According to DFT (r2SCAN), tricalcium dinitride (C2/m, monoclinic) has an elastic modulus c46 of 2.2 GPa.

At the DFT (r2SCAN) level, Ag2CdGeS4 (Pmn21) shows an elastic modulus c11 of 77.2 GPa, an elastic modulus c12 of 47.1 GPa, an elastic modulus c13 of 40.3 GPa, an elastic modulus c22 of 80.7 GPa, an elastic modulus c23 of 49.6 GPa and an elastic modulus c33 of 100 GPa.

At the DFT (r2SCAN) level, Ca2P2Rh3 (C2/m, monoclinic) shows an elastic modulus c11 of 136 GPa, an elastic modulus c12 of 51.1 GPa, an elastic modulus c13 of 38.8 GPa, an elastic modulus c22 of 131 GPa, an elastic modulus c23 of 72.2 GPa and an elastic modulus c33 of 164 GPa.

At the DFT (r2SCAN) level, Cu2STe2Zr (C2/m, monoclinic) shows an elastic modulus c44 of 17.8 GPa, an elastic modulus c55 of 28.4 GPa, an elastic modulus c66 of 17.7 GPa, an elastic modulus c15 of 10.2 GPa, an elastic modulus c25 of 7.4 GPa and an elastic modulus c35 of 9.1 GPa.